Calculated properties

Q: What does r²SCAN give for Sr2Au3SnGe4 (strontium gold tin germanide) [P-4m2, #115]?
A: The volume of the unit cell (10 atoms) is 224.9 Å³.